DFT results

Calculations on holes in Bi2Ti2O7 (Fd-3m) with HSE06+SOC yield a maximum PF/τ at 300 K of 38 ×10¹⁰ W/(m K² s), a maximum PF/τ at 600 K of 44 ×10¹⁰ W/(m K² s) and a maximum PF/τ at 900 K of 46 ×10¹⁰ W/(m K² s).
Calculations on Hf4In2CP (P-3m1) with r2SCAN yield a L* (CIELAB colour) of 76, a redness (a*) of 1, a CIELAB b* of 2 and a CIELAB chroma of 2.
Calculations on wakefieldite (yttrium orthovanadate) (under uniaxial strain of +0.5% in the [001] direction) with r2SCAN yield an E_strain of 0.248 meV/atom and a uniaxial stress (tension positive) of 1.316 GPa.
Calculations on C4H16Mo4N2O14 (P-1) with r2SCAN+U+rVV10 yield a hull distance of 151 meV/atom and a volumetric mass density of 2.98 g/cm³.
Calculations on triclinic CoVO3 (P-1) with r2SCAN+U yield a bulk modulus K of 185 GPa.
Calculations on Ca2CoNbO6 (P21/c) with r2SCAN+U yield a computed band gap of 2.34 eV.
Calculations on a tungsten-for-tantalum substitution in monoclinic lanthanum tantalate with DD-RSH-CAM yield a transition level ε(1+/0) measured from the VBM of 4.18 eV, a transition level ε(1+/0) measured down from the CBM of 2.00 eV, a transition level ε(0/1−) measured from the VBM of 4.60 eV, a transition level ε(0/1−) measured down from the CBM of 1.58 eV, a transition level ε(1−/2−) measured from the VBM of 5.36 eV and a transition level ε(1−/2−) measured down from the CBM of 0.82 eV.
Calculations on tetragonal SrCu2O2 (I4_1/amd) with r2SCAN yield a highest lattice vibrational frequency of 653 cm⁻¹, an ωLO,max at Γ of 653 cm⁻¹, a DOS-weighted average phonon frequency ωav of 250 cm⁻¹, a first-moment Debye temperature of 479 K, a width of the largest phonon bandgap of 223 cm⁻¹ and a zero-point vibrational energy of 46.4 meV/atom.